DFT results

We ran DFT-r2SCAN on AlMnY (P-62m, #189) and found that its largest atomic moment is 4.10 μB, its magnetisation is 0.28 T, its size of the spin polarisation at Fermi level is 31 % and its lead of parallel spins over the best other order is -159.2 meV per magnetic atom. We ran r2SCAN+rVV10 on rubidium fluoroberyllate (Rb2BeF4) (Pnma, #62) and found that its energy of formation is -3.35 eV/atom.